DFT results

compound & space group & functional & remark & result \\
\hline
Mo$_2$S$_3$ & P2$_1$/m, no. 11 & r2SCAN meta-GGA & - & magnetic moment 0.17 μB per formula unit \\
Zr$_2$SnO$_2$ & I4/mmm, no. 139 & r2SCAN meta-GGA & - & net magnetic moment 0.00 μB per formula unit \\
Pb$_2$In$_2$IBr$_5$ & P1, no. 1 & r2SCAN meta-GGA & - & magnetic moment per formula unit 0.00 μB \\
Ge3I4Br2 & P21/c & r2SCAN+D4 & - & net moment 0.00 μB/formula unit \\
KYb(SO$_4$)$_2$ & P$\bar{1}$, no. 2 & r2SCAN meta-GGA & - & net moment 1.00 μB/formula unit \\
BaSr$_3$SnSeS$_4$ & P1, no. 1 & r2SCAN+rVV10 & - & total spin moment per formula unit 0.00 μB \\
Nd$_8$Pt$_9$Sb$_7$ & F$\bar{4}$3m, no. 216 & r2SCAN meta-GGA & 4f moments left out & magnetic moment per formula unit 0.00 μB \\
UNi$_4$Sn & F$\bar{4}$3m, no. 216 & optB88-vdW & doubtful: the cells may be in different spin or electronic states, so their differences needn't come from the stated change & net magnetic moment 0.00 μB/formula unit \\
La$_2$YTa$_3$O$_{12}$ & C2/c, no. 15 & r2SCAN meta-GGA & - & total magnetic moment 0.00 μB per formula unit \\
Nd2Fe4Co13 & R3m & r2SCAN meta-GGA & 4f moments left out & total magnetic moment per formula unit 32.3 μB \\
Mn3Pt4Ni4 & Immm & DFT (PBEsol) & not the ground state & total magnetic moment per formula unit 11.57 μB \\
NiPt$_3$ & Pmmm, no. 47 & DFT (PBEsol) & - & total spin moment 1.18 μB per formula unit \\
Hf$_5$Sn$_2$N$_4$ & P6$_3$/mmc, no. 194 & r2SCAN meta-GGA & - & total spin moment 0.00 μB/formula unit \\
Mn$_5$FeAu$_2$N$_2$ & I4/mmm, no. 139 & DFT (PBEsol) & another spin order may be lower & net magnetic moment 17.91 μB per formula unit \\
Si$_2$C$_5$ & Pna2$_1$, no. 33 & DFT (PBEsol) & - & total magnetic moment 0.00 μB/formula unit \\
CrVO4-type PVO4 & Cmcm & PW91 & not the ground state & total spin moment per formula unit 2.00 μB \\
Li$_2$CeSnS$_4$ & P2/m, no. 10 & r2SCAN meta-GGA & - & magnetic moment 0.75 μB/formula unit \\
LaNiAg & Cmcm, no. 63 & r2SCAN meta-GGA & - & total spin moment per formula unit 0.00 μB \\
Sc$_7$Ir$_2$Te$_2$ & Imm2, no. 44 & DFT (PBEsol) & - & magnetic moment 0.00 μB/formula unit \\
CdFe$_2$OCl$_6$ & R$\bar{3}$, no. 148 & r2SCAN+U & - & net moment 0.00 μB/formula unit \\
CuIr2O6 & P321 & r2SCAN meta-GGA & - & total spin moment per formula unit 2.31 μB \\
Zr2CrH6 & I4/mmm & r2SCAN meta-GGA & - & total spin moment per formula unit 3.35 μB \\
CaPt$_6$B$_2$ & Cmcm, no. 63 & DFT (PBE) & - & net magnetic moment per formula unit 0.00 μB \\
NiCu$_3$ & P$\bar{6}$m2, no. 187 & r2SCAN meta-GGA & - & total spin moment 0.32 μB per formula unit \\